Calculated properties

[PBEsol+DMFT] IrCoCu2Al6 in No. 156, +6.75% shear, axes [0001] and [1-100]: γ = 5.90 mJ/(mol K²)
[r²SCAN] VAg3Au12 in No. 123: E_hull = 24 meV per atom, cohesive energy per atom = 3.45 eV/atom, density of states at the Fermi level = 0.36 per eV per atom, band-structure Sommerfeld coefficient γ_band = 13.4 mJ/(mol K²), mass per unit volume = 16.39 g/cm3, ΔH_f (incl. SOC) = -0.058 eV/atom
[r²SCAN] rhodarsenide (Rh2As): E_hull = 109 meV per atom, cohesive energy per atom = 5.00 eV/atom, density of states at the Fermi level = 0.67 per eV per atom, band-structure Sommerfeld coefficient γ_band = 4.74 mJ/(mol K²), mass per unit volume = 10.83 g/cm3
[PBEsol+DMFT] molybdenum(III) oxide (Mo2O3), (10-11) slab, thickness ~10 Å, S replacing the outermost O atoms: γ = 6.205 mJ/(mol K²)
[r²SCAN] Cs2Mo3O9(SeO3) in No. 173: entropy of lattice vibrations at 50 K = 61 J/(mol K), entropy of lattice vibrations at 100 K = 149 J/(mol K), entropy of lattice vibrations at 200 K = 304 J/(mol K), entropy of lattice vibrations at 298 K = 428 J/(mol K), entropy of lattice vibrations at 600 K = 695 J/(mol K), entropy of lattice vibrations at 1000 K = 911 J/(mol K)
[PBEsol+DMFT] Ta2NbAsSb2 in No. 38: γ = 2.916 mJ/(mol K²)
[r²SCAN] Ba6ZrO8 in No. 225: entropy of lattice vibrations at 50 K = 61 J/(mol K), entropy of lattice vibrations at 100 K = 165 J/(mol K), entropy of lattice vibrations at 200 K = 342 J/(mol K), entropy of lattice vibrations at 298 K = 470 J/(mol K), entropy of lattice vibrations at 600 K = 716 J/(mol K), entropy of lattice vibrations at 1000 K = 903 J/(mol K)
[PBEsol] marcasite FeTe2 in Pnnm, at 1.5 GPa: minimum optical phonon frequency ω_min at the Γ point (imaginary modes negative) = 115.2 cm⁻¹, isotropically averaged linear thermal expansion coefficient (TEC) at 300 K = 8.469 10⁻⁶/K, overall Grueneisen parameter (T = 300 K) = 1.558, constant-pressure heat capacity at 300 K = 70.83 J/(mol K), entropy S at T = 298.15 K = 92.31 J/(mol K); vs measured: FeTe2 (Pnnm) at ambient pressure: heat capacity 73.89 J/(mol K) (302.2 K), standard entropy 23.95 cal/(mol K) (298 K)
[r2SCAN+rVV10, harmonic] ZnTi4Se8I in R3m: r2SCAN ratio of the top to the bottom of the first phonon gap (1 if gapless) = 1, phonon zero-point energy computed with the r2SCAN functional = 27.9 meV per atom, vibrational entropy S_vib at 298 K (r2SCAN) = 536 J/(mol K)
[r²SCAN] Y3Pd3Ga8 in C2/m: E_hull = 32 meV per atom, cohesive energy per atom = 4.13 eV/atom, density of states at the Fermi level = 0.32 per eV per atom, band-structure Sommerfeld coefficient γ_band = 10.5 mJ/(mol K²), mass per unit volume = 7.50 g/cm3
[a learned potential, harmonic, on a structure that the potential relaxed and DFT didn't] BaPr3Cu4 in No. 166, element: Ba: first phononic band gap edge ratio from a machine-learned interatomic potential (upper/lower, 1 when there is no gap) = 1, zero-point energy from a machine-learned potential = 20.1 meV per atom, MLIP vibrational entropy S_vib at 298 K = 360.0 J/(mol K), average vibrational frequency of Ba from a machine-learning potential = 55 cm⁻¹, rms displacement of Ba along one axis at 298 K from a machine-learned potential = 0.158 angstrom
[a learned potential, harmonic, on a structure that the potential relaxed and DFT didn't] Na3Si3N5 in No. 8: first phononic band gap edge ratio from a machine-learned interatomic potential (upper/lower, 1 when there is no gap) = 1, zero-point energy from a machine-learned potential = 88.3 meV per atom, MLIP vibrational entropy S_vib at 298 K = 170 J/(mol K)
[LDA] aluminum (Al): isotropically averaged linear thermal expansion coefficient (TEC) at 300 K = 20.54 10⁻⁶/K, overall Grueneisen parameter (T = 300 K) = 2.118, constant-pressure heat capacity at 300 K = 23.98 J/(mol K), entropy S at T = 298.15 K = 27.14 J/(mol K); vs measured: linear thermal expansion coefficient 24 10⁻⁶/K (350 K), Grüneisen parameter 2.17 (fcc), heat capacity 5.82 cal/(mol K) (face-centered cubic), standard entropy 28.33 J/(mol K) (298.15 K)
[r²SCAN] MgNi9Ge2 in No. 123: E_hull = 39 meV per atom, cohesive energy per atom = 4.45 eV/atom, density of states at the Fermi level = 0.64 per eV per atom, band-structure Sommerfeld coefficient γ_band = 18.0 mJ/(mol K²), mass per unit volume = 8.58 g/cm3
[r²SCAN] Tl2Mn2ZrS4 in No. 12: E_hull = 91 meV per atom, cohesive energy per atom = 4.15 eV/atom, density of states at the Fermi level = 0.17 per eV per atom, band-structure Sommerfeld coefficient γ_band = 3.51 mJ/(mol K²), mass per unit volume = 6.13 g/cm3, ΔH_f (incl. SOC) = -0.994 eV/atom
[r²SCAN] NiPtGa in No. 12: E_hull = 11 meV per atom, cohesive energy per atom = 4.88 eV/atom, density of states at the Fermi level = 0.39 per eV per atom, band-structure Sommerfeld coefficient γ_band = 2.79 mJ/(mol K²), mass per unit volume = 13.51 g/cm3, ΔH_f (incl. SOC) = -0.469 eV/atom
[r2SCAN+rVV10] AlGeTe in No. 166: C_V,m at 50 K = 24.3 J/(mol K), C_V,m at 100 K = 43.5 J/(mol K), C_V,m at 200 K = 62.1 J/(mol K), C_V,m at 298 K = 68.4 J/(mol K), C_V,m at 600 K = 73.2 J/(mol K), C_V,m at 1000 K = 74.1 J/(mol K)
[r2SCAN+rVV10] BaRuCl6 in No. 15: C_V,m at 50 K = 64.8 J/(mol K), C_V,m at 100 K = 124.0 J/(mol K), C_V,m at 200 K = 171.2 J/(mol K), C_V,m at 298 K = 185.6 J/(mol K), C_V,m at 600 K = 196.0 J/(mol K), C_V,m at 1000 K = 198.4 J/(mol K)
[PBEsol+DMFT] ZrRu2N in No. 129, lattice parameters set to ZrNb2N values: γ = 16.760 mJ/(mol K²)
[r²SCAN] SrZn2InGa in No. 107: E_hull = 50 meV per atom, cohesive energy per atom = 2.37 eV/atom, density of states at the Fermi level = 0.31 per eV per atom, band-structure Sommerfeld coefficient γ_band = 3.65 mJ/(mol K²), mass per unit volume = 6.06 g/cm3
[r²SCAN] SrLaON in No. 51: entropy of lattice vibrations at 50 K = 10.4 J/(mol K), entropy of lattice vibrations at 100 K = 34.0 J/(mol K), entropy of lattice vibrations at 200 K = 78.8 J/(mol K), entropy of lattice vibrations at 298 K = 112.0 J/(mol K), entropy of lattice vibrations at 600 K = 177.6 J/(mol K), entropy of lattice vibrations at 1000 K = 227.2 J/(mol K)
[r²SCAN] Nb4SnC2As in No. 187: E_hull = 5 meV per atom, cohesive energy per atom = 6.51 eV/atom, density of states at the Fermi level = 0.46 per eV per atom, band-structure Sommerfeld coefficient γ_band = 8.72 mJ/(mol K²), mass per unit volume = 8.07 g/cm3, ΔH_f (incl. SOC) = -0.622 eV/atom
[r²SCAN] MgPd12Au3 in No. 123: E_hull = 10 meV per atom, cohesive energy per atom = 3.99 eV/atom, density of states at the Fermi level = 1.06 per eV per atom, band-structure Sommerfeld coefficient γ_band = 40.0 mJ/(mol K²), mass per unit volume = 12.72 g/cm3, ΔH_f (incl. SOC) = -0.171 eV/atom
[r²SCAN] Cu5Se2S2 in No. 8: E_hull = 85 meV per atom, cohesive energy per atom = 3.54 eV/atom, density of states at the Fermi level = 0.67 per eV per atom, band-structure Sommerfeld coefficient γ_band = 14.13 mJ/(mol K²), mass per unit volume = 5.90 g/cm3